Compound	Space group	Method	Result
CsHoZnTe3	Cmcm	DFT (PBE)	unit-cell volume 897.4 Å³; number of formula units Z 4
Hf3MoN4	Cmmm	PET-OMat-S (machine-learned potential)	unit-cell volume 180.8 Å³; number of formula units Z 2
HfW2N3	P2/m	r2SCAN meta-GGA	unit cell volume (Z = 2) 127.5 Å³
Sc2PbSb	Cmcm	r2SCAN meta-GGA	cell volume V (Z = 4) 405.9 Å³
MgP2	Pna21	r²SCAN+rVV10	unit-cell volume (12 atoms) 275.2 Å³
Ta3Nb2W	Cmmm	r²SCAN+SOC	cell volume (12 atoms) 211.2 Å³
Ag2Te	I4/mmm	SevenNet-0 (machine-learned potential)	unit cell volume (6 atoms) 154.7 Å³; volume per atom 25.78 Å³
K2EuIO6	Fm-3m	r2SCAN meta-GGA	unit cell volume 577.2 Å³; number of atoms in the cell 40; volume per atom 14.43 Å³